Calculations on Ba2LaAg5S6 in C2/m with r2SCAN with HSE06 band edges yield an n-type doping limit below the CBM of 0.77 eV.